First-principles data

| formula | symmetry | system | method | first inflection of the S K edge with a whole hole [eV] | first peak of the S K edge with a whole hole [eV] | cross-section at the first peak of the S K edge with a whole hole [Mb] | tallest peak of the S K edge with a whole hole [eV] |
|---|---|---|---|---|---|---|---|
| Sc2S3 | R-3c | element: S, hole: whole | r2SCAN, with a whole hole | 2470.2 | 2472.6 | 0.117 | 2477.6 |